TiCoCuGa (F-43m) (at a pressure of 4 GPa) was studied in PET-OMat-S (machine-learned potential), where its V/N equals 13 Å3/atom.

Within r2SCAN meta-GGA, Ti8PtSn2 (C2/m) is found to have a V/N of 18 Å3/atom.